{"formula": "monoclinic AgAuBr₄", "sg": "C2/m, no. 12", "xc": "rev-vdW-DF2", "extinction coefficient at 193 nm": 1.514}
{"formula": "cubic perovskite YAlO3", "sg": "Pm-3m", "xc": "DFT-PBEsol", "extinction coefficient at 193 nm": 1.471, "long-wavelength refractive index (mean over directions)": 2.164, "birefringence (extraordinary less ordinary index)": 0.000, "experimental value": "YAlO3 (Pnma): size of the birefringence 0.017 (single crystal, at 589 nm); YAlO3 (perovskite): refractive index 1.94 (emission peak 347 nm)"}